## NbCu2Pt [P4/mmm], on the lattice of NbRu2Pt
TM results
DOS within ~0.2 eV of EF: 1.430 states/eV per atom
Fermi-surface average of vF: 2.412 10⁵ m/s

## cubic Pb(111)/orthorhombic SrH₂(001) interface, coincidence cell 4
r2SCAN+rVV10 with HSE06 band edges results
remark: this method failed a lab check: a barrier's change between two metals on one substrate
n-type Schottky barrier height: 1.91 eV
p-type Schottky barrier height: 2.30 eV

## TlHF3 [C2/c]
r2SCAN shifted to the HSE06 gap results
calculated E_onset − Eg: 0.04 eV
photon energy hν at the 10 per micron onset of direct absorption: 4.19 eV
direct contribution to the absorption coefficient at 589 nm: 0.00 per μm
ideal solar cell efficiency for a 0.5 μm thick absorber with direct absorption only: 7.9 %

## Al₄N₃P [P4̄3m, no. 215], +1.5% biaxial strain in the (001) plane
MS0 results
strain energy per atom: 3.958 meV per atom
mean in-plane normal stress in the tension-positive convention: 3.454 GPa

## LiIn5O8 [F-43m]
r²SCAN results
calculated band gap Eg: 1.52 eV

## Al₄ZnIr₃Ca₂ [P4̄m2, no. 115]
r²SCAN results
abs(CQ) for Zn: 13.3 MHz
highest pure quadrupole resonance frequency of zinc: 4.00 MHz

## ZnLa₈Si₂ [C2/m, no. 12]
r²SCAN results
cell volume per atom: 30.0 Å^3/atom

## AuSe₂H [C2/m, no. 12]
r2SCAN+rVV10 results
reflectivity for light of wavelength 450 nm: 37 %
reflectivity for light of wavelength 550 nm: 42 %
reflectivity for light of wavelength 633 nm: 45 %
reflectivity for light of wavelength 650 nm: 45 %

## CrRbP₂SeS₆ [C2, no. 5]
r2SCAN+rVV10 results
magnetic moment: 0.00 μB per atom

## Al₄Au₂Y₃ [C2/m, no. 12]
r²SCAN results
cell volume per atom: 21.2 Å^3/atom

## NbInS₂ [P6̄m2, no. 187]
r²SCAN results
L*: 68
CIE a*: 3
CIELAB b* (+ yellow, − blue): -4
C* (CIELAB color): 5

## KMg₃AlSi₃O₁₂H₂ [P1, no. 1]
r²SCAN results
DOS effective mass md* of the conduction band: 0.55 m_0
effective density of states in the conduction band at 300 K: 1e+19 cm⁻³
energy offset of the second conduction band from the first: 1.67 eV
hole effective mass: 6.1 m_0
hole density-of-states effective mass: 8.8 m_0
valence-band effective DOS at 300 K: 6.6e+20 cm⁻³

## cubic LaSb(100) on top of cubic NdTe(100)
r2SCAN+rVV10 results
interfacial work of separation: 1.37 J/m²
minimum atom–atom distance between film and substrate: 3.15 Å
contact potential difference (CPD): 0.77 eV

## Y2Cu2O2TeS [P4mm]
r²SCAN results
E_above_hull: 98 meV per atom
cohesive energy per atom: 5.49 eV/atom
density: 6.11 g/cm^3
formation enthalpy with spin-orbit coupling: -2.124 eV/atom

## Bi₂Te₃ [R3̄c, no. 167]
r2SCAN+rVV10 results
n(Bi 6s) per atom summed over filled states: 2.0
bismuth 6s band centre (filled states only, valence band top at zero): -10.89 eV
n(Bi 6p) per atom summed over filled states: 2.5
n(Te 5s) per atom summed over filled states: 1.9
tellurium 5s band centre (filled states only, valence band top at zero): -10.65 eV
n(Te 5p) per atom summed over filled states: 4.4

## Ir₅Sc₂Ge [Pbam, no. 55], Ir vacancy (V_{Ir}) diffusion, path: the easiest that leads in all three directions
r2SCAN on a learned potential's paths results
activation energy for migration in all three dimensions: 2.47 eV

## Ta₂AlTe₄ [P2₁/c, no. 14]
r2SCAN+rVV10 results
layer exfoliation energy: 20.7 meV Å⁻²
exfoliation energy E_exf: 78 meV per atom
monolayer density of states at the Fermi level: 0.43 per eV per atom
Φ_monolayer: 4.84 eV
layer thickness between outermost atomic planes: 3.67 Å

## Ga₄AgSr₂Ge₃ [P4̄m2, no. 115]
r²SCAN results
Im ε_inter at ħω = 3 eV: 17
Im ε_inter at ħω = 5 eV: 6.0

## Al₂SeSCl₂ [P1̄, no. 2]
rVV10 results
lowest ω_opt(Γ) (< 0 if imaginary): 55.61 cm⁻¹

## Pb₂ScNaO₆ [R3, no. 146]
PBEsol results
cell volume per atom: 13.3 Å^3/atom

## Sn₃Ni₁₂V [P4/mmm, no. 123], 119Sn Mössbauer resonance
r²SCAN results
average isomer shift relative to CaSnO₃ or SnO₂: 1.38 mm/s

## RuGa2 [Fddd], interstitial H, in the growth that favours it most
r2SCAN with HSE06 band edges results
energy of formation for net charge +1 with the electron chemical potential at the VBM: 1.56 eV
energy of formation for net charge 0 with the electron chemical potential at the VBM: 2.13 eV

## CuGaTeSe [I212121]
r2SCAN+rVV10 results
gravimetric heat capacity at constant volume (298 K): 0.280 J/g·K

## shcherbinaite (V₂O₅), substitutional F impurity at the O site (F_{O}), site 4e at 0.25 0.1 0.49, in the growth that favours it most
r2SCAN+rVV10 with HSE06 band edges results
energy of formation for net charge +1 with the electron chemical potential at the VBM: -2.02 eV
energy of formation for net charge 0 with the electron chemical potential at the VBM: 0.41 eV

## ThCdNAs [R-3m]
r2SCAN+rVV10 results
cell volume per atom: 20.7 Å^3/atom

## W₇Ta [P4/mmm, no. 123], dilute limit of Mn doping
r²SCAN results
remark: it replaces Ta
solution enthalpy at the solid solubility limit: 0.82 eV
solute-induced volume change: -3.9 Å³ per solute atom
magnetic moment m of the solute: 3.1 μB

## AlAgP₂Se₆ [C2, no. 5], holes
r2SCAN with spin–orbit coupling results
(PF/τ)_max (300 K, abs(S) ≥ 100 μV/K): 5.9 ×10¹⁰ W/(m K² s)

## Sc₂Se₃ [R3̄c, no. 167]
PBEsol results
B0: 71 GPa

## Pt₂W₃ [P6₃/mmc, no. 194]
PBEsol results
ΔHf: 0.74 eV/atom

## Au₄ZrY [P4/mmm, no. 123]
r²SCAN results
Y-4d N(EF) per eV per Y atom: 0.30
Zr-4d N(EF) per eV per Zr atom: 0.89
Au-5d N(EF) per eV per Au atom: 0.042

## VO₂ [C2/m, no. 12], on the lattice of MnO2
MS0 results
DOS within ~0.2 eV of EF: 0.236 states/eV per atom
spin polarization near the Fermi level: 100 %
largest atomic spin magnetic moment: 1.314 μB

## TaPaBaO₆ [P3̄1c, no. 163]
r²SCAN results
n(Ba 5p) per atom summed over filled states: 5.9
barium 5p band centre (filled states only, valence band top at zero): -10.22 eV
n(Pa 6d) per atom summed over filled states: 1.6
protactinium 6d band centre (filled states only, valence band top at zero): -2.98 eV
n(Pa 5f) per atom summed over filled states: 1.5
protactinium 5f band centre (filled states only, valence band top at zero): -1.46 eV